First-principles data

1. cobalt(0001)–lithium niobate (11−20) (lithium niobate type) interface: r2SCAN+rVV10 interfacial distance 1.47 Å